Within r2SCAN meta-GGA, rhombohedral bismuth (sheared by +1.5% between the [1$\bar{1}$00] and [11$\bar{2}$0] axes) is found to have an energy relative to the unstrained structure of 0.470 meV per atom and a stress in shear of 0.299 GPa. Within PBEsol+D3, ZnAlAsSe (R3m) (-1.5% biaxial strain in the (0001) plane, other dimensions held) is found to have an energy relative to the unstrained structure of 5.699 meV per atom and a half-trace of the in-plane stress tensor (compression negative) of -2.831 GPa. Cu$_{2}$NaKTeSe (P$\bar{3}$m1) (sheared by +5.4% between the [11$\bar{2}$0] and [1$\bar{1}$00] axes) was studied in PET-MAD-S 1.6 (machine-learned potential), where its energy relative to the unstrained structure equals 7.128 meV per atom and its stress in shear equals 1.738 GPa. GaAl4N5 (Immm) (-3% uniaxial strain along [010]) was studied in r2SCAN meta-GGA, where its energy relative to the unstrained structure equals 9.328 meV per atom and its uniaxial stress σ (positive in tension) equals -12.12 GPa. Sr3InO (Pm-3m) (-2% biaxial strain in the (001) plane) was studied in AM05 (remark: doubtful), where its energy relative to the unstrained structure equals 3.221 meV per atom. AlIn$_{3}$As$_{2}$Sb$_{2}$ (P3m1) (-2% strain applied along the [0001] axis) was studied in r2SCAN meta-GGA, where its energy relative to the unstrained structure equals 3.780 meV per atom and its uniaxial stress σ (positive in tension) equals -1.984 GPa. Within HSE06 hybrid DFT, Sn$_{2}$GeSi$_{5}$ (P3m1) ((0001) plane strained biaxially by -1.6%) is found to have an energy relative to the unstrained structure of 7.099 meV per atom and a half-trace of the in-plane stress tensor (compression negative) of -3.058 GPa. Within DFT (PBEsol), wurtzite beryllium oxide ((10$\bar{1}$0) plane strained biaxially by -2%) is found to have an energy relative to the unstrained structure of 9.079 meV per atom and a half-trace of the in-plane stress tensor (compression negative) of -10.43 GPa. the rubidium cerium sulfide RbCeS$_{2}$ (R$\bar{3}$m) (uniaxial ε_[1$\bar{1}$00] = +2.4%, ε$_{⊥}$ = 0) was studied in MACE-MPA-0 (machine-learned potential), where its energy relative to the unstrained structure equals 3.352 meV per atom and its uniaxial stress σ (positive in tension) equals 1.469 GPa. the Co-Pt-Ni compound Co$_{2}$Pt$_{3}$Ni$_{2}$ (I4mm) (uniaxial ε_[110] = +2.4%, ε$_{⊥}$ = 0) was studied in EAM (force field), where its energy relative to the unstrained structure equals 6.218 meV per atom and its uniaxial stress σ (positive in tension) equals 6.487 GPa. TiNbMoCu (F-43m) (-0.5% biaxial strain in the (001) plane) was studied in PET-MAD-S 1.6 (machine-learned potential), where its energy relative to the unstrained structure equals 0.217 meV per atom and its half-trace of the in-plane stress tensor (compression negative) equals -0.553 GPa. Within PET-OMat-S (machine-learned potential), C14 Co$_{2}$Ta (P6$_{3}$/mmc) ((0001) in-plane biaxial strain of +1%, no out-of-plane cell relaxation) is found to have an energy relative to the unstrained structure of 3.883 meV per atom and a half-trace of the in-plane stress tensor (compression negative) of 4.791 GPa. Within r2SCAN+D4, Al$_{5}$In$_{2}$P$_{3}$As$_{4}$ (R3m) (-4.5% strain applied along the [0001] axis) is found to have an energy relative to the unstrained structure of 20.20 meV per atom and a uniaxial stress σ (positive in tension) of -6.134 GPa. Ga$_{6}$NP$_{5}$ (P3m1) ((0001) plane strained biaxially by -0.5%) was studied in GFN1-xTB (tight binding), where its energy relative to the unstrained structure equals 0.515 meV per atom and its half-trace of the in-plane stress tensor (compression negative) equals -0.793 GPa. Within MACE-MPA-0 (machine-learned potential), Mn3Co4Al (Cmmm) (+2.25% biaxial strain in the (001) plane, other dimensions held) is found to have an energy relative to the unstrained structure of 14.06 meV per atom and a half-trace of the in-plane stress tensor (compression negative) of 8.082 GPa. Within PET-OMat-S (machine-learned potential), beta-MnNi (uniaxial ε_[001] = +2%, ε$_{⊥}$ = 0) is found to have an energy relative to the unstrained structure of 2.674 meV per atom and a uniaxial stress σ (positive in tension) of 3.367 GPa. B1 zirconium nitride (+3% strain applied along the [111] axis) was studied in PET-OMAD-S (machine-learned potential), where its energy relative to the unstrained structure equals 7.642 meV per atom and its uniaxial stress σ (positive in tension) equals 7.056 GPa. Within PET-MAD-S 1.6 (machine-learned potential), the francium barium strontium fluoride Fr$_{2}$BaSrF$_{6}$ (Fm$\bar{3}$m) ((111) plane strained biaxially by -2%) is found to have an energy relative to the unstrained structure of 0.943 meV per atom and a half-trace of the in-plane stress tensor (compression negative) of -0.512 GPa. monoclinic copper germanium sulfide ((001) plane strained biaxially by +1.5%) was studied in DFT (PBEsol), where its energy relative to the unstrained structure equals 4.209 meV per atom and its half-trace of the in-plane stress tensor (compression negative) equals 2.445 GPa. Ba2Cu2STeSe (Cm) (+2% biaxial strain in the (001) plane) was studied in r2SCAN+D3(BJ)-ATM, where its energy relative to the unstrained structure equals 4.256 meV per atom and its half-trace of the in-plane stress tensor (compression negative) equals 1.276 GPa. Within MACE-MPA-0 (machine-learned potential), the Hf-Nb-Cr compound HfNbCr$_{4}$ (F$\bar{4}$3m) ((110) plane strained biaxially by +1.5%) is found to have an energy relative to the unstrained structure of 6.128 meV per atom and a half-trace of the in-plane stress tensor (compression negative) of 4.471 GPa. NaSbS2 (C2/m) (+1.5% biaxial strain in the (001) plane) was studied in DFT (PBEsol) (remark: doubtful), where its energy relative to the unstrained structure equals 2.886 meV per atom.